Within PET-OMat-S (machine-learned potential), WSi2C3 (Imm2) is found to have a cell volume (Z = 2) of 136.5 Å³.